Computed values

## HfNi2Si2 in I4/mmm, No. 139
r2SCAN results
plasma energy: 5.5 eV
root mean square Fermi speed: 0.58 ×10⁶ m/s
states of both spins at Fermi level: 0.46 per eV per atom
electron phonon coupling lambda: 0.30
transport electron phonon coupling: 0.33
phonon energy below which half of the transport coupling lies: 16 meV

## MgVF5 in P21/c
r2SCAN+U results
energy above hull: 44 meV/atom
density: 3.34 g/cm³

## C7H6Cl2N4 in P2_1/c, No. 14, electron trapped by its own lattice distortion
r2SCAN+rVV10 results
remark: the carrier may be free
trapping energy: 0.05 eV

## ScRuMoO6 in P-42_1m, No. 113
r2SCAN results
lead of parallel spins over the best other order: -16 meV per magnetic atom